Computed values

formula  symmetry  method  result
CuPt2Ba  R3m, No. 160  DFT-r2SCAN  volume of the unit cell (hexagonal axes) 280.7 Å³; number of formula units Z 3
BiHgK  P-6m2, No. 187  r²SCAN+rVV10  volume of the conventional unit cell (3 atoms) 110.4 Å³
Ni4SiGe3  Pm  DFT-PBE  cell volume V 106.9 Å³; number of atoms in the cell 8; volume per atom 13.37 Å³
Nb7Sr6O21  R-3, No. 148  DFT-r2SCAN  unit cell volume (hexagonal axes, 102 atoms) 1360 Å³
FeZrO4  Pc, No. 7  r²SCAN+U  conventional cell volume 132.2 Å³; number of formula units Z 2; volume per atom 11.02 Å³
Cr3AlN4  I4/mmm, No. 139  DFT-r2SCAN  cell volume V (Z = 2) 140.6 Å³; volume per atom 8.790 Å³
BaGe (barium monogermanide)  P-1, No. 2  DFT-PBEsol  volume of the conventional unit cell 236.5 Å³; number of formula units Z 4
RbZnSb2  P4/nmm  r²SCAN+rVV10  volume of the conventional unit cell 253.4 Å³; number of atoms in the cell 8
AlMn3  I4/mmm, No. 139  PET-OMat-S (machine-learned potential)  volume of the unit cell (8 atoms) 99.82 Å³; volume per atom 12.48 Å³
BiSnAg8Ba4As6  I-42m, No. 121  DFT-PBEsol  unit cell volume (40 atoms) 945.2 Å³
Sr5As3O14  P63/m, No. 176  DFT-r2SCAN  unit-cell volume (Z = 2) 647.2 Å³; volume per atom 14.71 Å³
B19 TiPt  Pmma  DFT-PBEsol  volume of the conventional unit cell (4 atoms) 60.47 Å³
LiSr3FeO6  R-3c  r²SCAN+U  unit cell volume (hexagonal axes) 853.4 Å³; number of formula units Z 6
cubic CaTiO3  Pm-3m  DFT-PBE  volume of the unit cell 58.52 Å³; number of formula units Z 1
ordered CdTe0.25Se0.75  P-43m, No. 215  PBE+D3(BJ)  unit cell volume 243.6 Å³; number of atoms in the cell 8
Ag2MnWO6  P-31c  HSE06+D3  cell volume (Z = 2) 245.8 Å³
LiCsGeF6  Imma, No. 74  DFT-r2SCAN  unit cell volume 532.1 Å³; number of atoms in the cell 36
ordered Ba0.5Ca0.5  P4/mmm, No. 123  DFT-PBEsol  unit cell volume (2 atoms) 99.18 Å³
GeBiSe  C2/m, No. 12  rev-vdW-DF2  unit cell volume 356.2 Å³; number of formula units Z 4
Ti2Co2Pt  Cmcm  DFT-r2SCAN  cell volume 271.4 Å³; number of atoms in the cell 20
MnTiAsBi  P3m1  DFT-PBE  unit cell volume 80.00 Å³; number of atoms in the cell 4
CdK2GeS4  C2, No. 5  PET-OMAD-S+D3(BJ) (machine-learned potential)  unit cell volume (16 atoms) 392.4 Å³
SrBaB2O5  P1, No. 1  MACE-MPA-0 (machine-learned potential)  volume of the unit cell (9 atoms) 136.9 Å³
WSSe  Pm, No. 6  PBE+D3(BJ)  conventional cell volume (12 atoms) 223.7 Å³